Simulation summary

* tetragonal Zr₃Pd₄Bi₂Sb₂ [I4̄2m, No. 121]: r2SCAN + SOC (remark: The undoped crystal's own electrons and holes change the coefficient by 10 μV/K or more up to 10¹⁸ per cm³ at 600 K and up to 10¹⁹ at 900 K, and the second set's often at heavier doping and lower temperature too. Those values, of which some even have their sign reversed, hang on the gap, and on giving electrons and holes the same relaxation time. HSE06 gives these bands a gap of 0.58 eV) ratio of a-axis electrical conductivity to relaxation time at 300 K without doping 0.00026 ×10¹⁸ per Ω m s, ratio of a-axis electrical conductivity to relaxation time at 600 K without doping 0.066 ×10¹⁸ per Ω m s, ratio of a-axis electrical conductivity to relaxation time at 900 K without doping 0.54 ×10¹⁸ per Ω m s, intrinsic c-axis conductivity normalised by the relaxation time τ at 300 K 5.1e-05 ×10¹⁸ per Ω m s, intrinsic c-axis conductivity normalised by the relaxation time τ at 600 K 0.022 ×10¹⁸ per Ω m s, intrinsic c-axis conductivity normalised by the relaxation time τ at 900 K 0.29 ×10¹⁸ per Ω m s
* tetragonal PbZrO₄ [I4₁md, No. 109]: r2SCAN + SOC ratio of a-axis electrical conductivity to relaxation time at 900 K without doping 0.0016 ×10¹⁸ per Ω m s, intrinsic c-axis conductivity normalised by the relaxation time τ at 900 K 0.0019 ×10¹⁸ per Ω m s
* AgCuIn2Te4 [I-42m]: r2SCAN + SOC (remark: The undoped crystal's own electrons and holes change the coefficient by 10 μV/K or more up to 10¹⁸ per cm³ at 300 K, up to 10¹⁹ at 600 K and up to 10²⁰ at 900 K, and the second set's often at heavier doping and lower temperature too. Those values, of which some even have their sign reversed, hang on the gap, and on giving electrons and holes the same relaxation time. r2SCAN usually makes a gap too narrow. HSE06 gives these bands a gap of 0.52 eV) intrinsic electrical conductivity divided by the relaxation time at 300 K 0.12 ×10¹⁸ per Ω m s, intrinsic electrical conductivity divided by the relaxation time at 600 K 0.70 ×10¹⁸ per Ω m s, intrinsic electrical conductivity divided by the relaxation time at 900 K 2.0 ×10¹⁸ per Ω m s
* trigonal BaCu₂SnS₄ (CBTS) [P3₁21, No. 152]: r2SCAN + SOC (remark: The undoped crystal's own electrons and holes change the coefficient by 10 μV/K or more up to 10¹⁹ per cm³ at 900 K, and the second set's often at heavier doping and lower temperature too. Those values, of which some even have their sign reversed, hang on the gap, and on giving electrons and holes the same relaxation time. r2SCAN usually makes a gap too narrow. HSE06 gives these bands a gap of 1.60 eV) ratio of a-axis electrical conductivity to relaxation time at 600 K without doping 0.0032 ×10¹⁸ per Ω m s, ratio of a-axis electrical conductivity to relaxation time at 900 K without doping 0.065 ×10¹⁸ per Ω m s, intrinsic c-axis conductivity normalised by the relaxation time τ at 600 K 0.0026 ×10¹⁸ per Ω m s, intrinsic c-axis conductivity normalised by the relaxation time τ at 900 K 0.054 ×10¹⁸ per Ω m s
* monoclinic Hg₂CdTe₃ [Cc, No. 9]: r2SCAN + SOC (remark: The undoped crystal's own electrons and holes change the coefficient by 10 μV/K or more up to 10¹⁹ per cm³ at 300 K, up to 10¹⁹ at 600 K and up to 10²⁰ at 900 K, and the second set's often at heavier doping and lower temperature too. Those values, of which some even have their sign reversed, hang on the gap, and on giving electrons and holes the same relaxation time. r2SCAN can close a real gap. HSE06 gives these bands a gap of 0.18 eV) intrinsic electrical conductivity divided by the relaxation time at 300 K 0.47 ×10¹⁸ per Ω m s, intrinsic electrical conductivity divided by the relaxation time at 600 K 1.2 ×10¹⁸ per Ω m s, intrinsic electrical conductivity divided by the relaxation time at 900 K 2.2 ×10¹⁸ per Ω m s
* In2GeSe4 [C2/m]: r2SCAN + SOC (remark: The undoped crystal's own electrons and holes change the coefficient by 10 μV/K or more up to 10¹⁹ per cm³ at 600 K and up to 10²⁰ at 900 K, and the second set's often at heavier doping and lower temperature too. Those values, of which some even have their sign reversed, hang on the gap, and on giving electrons and holes the same relaxation time. r2SCAN usually makes a gap too narrow. HSE06 gives these bands a gap of 0.56 eV) smallest principal value of intrinsic σ/τ at 300 K 0.0060 ×10¹⁸ per Ω m s, smallest principal value of intrinsic σ/τ at 600 K 0.29 ×10¹⁸ per Ω m s, smallest principal value of intrinsic σ/τ at 900 K 1.4 ×10¹⁸ per Ω m s
* Cs2PdC2 [P-3m1]: r2SCAN + SOC ratio of a-axis electrical conductivity to relaxation time at 900 K without doping 7.7e-05 ×10¹⁸ per Ω m s, intrinsic c-axis conductivity normalised by the relaxation time τ at 900 K 0.00091 ×10¹⁸ per Ω m s
* CdGaSbTe [R3m]: HSE06 + SOC ratio of a-axis electrical conductivity to relaxation time at 300 K without doping 0.00025 ×10¹⁸ per Ω m s, ratio of a-axis electrical conductivity to relaxation time at 600 K without doping 0.042 ×10¹⁸ per Ω m s, ratio of a-axis electrical conductivity to relaxation time at 900 K without doping 0.31 ×10¹⁸ per Ω m s, intrinsic c-axis conductivity normalised by the relaxation time τ at 300 K 0.00011 ×10¹⁸ per Ω m s, intrinsic c-axis conductivity normalised by the relaxation time τ at 600 K 0.018 ×10¹⁸ per Ω m s, intrinsic c-axis conductivity normalised by the relaxation time τ at 900 K 0.12 ×10¹⁸ per Ω m s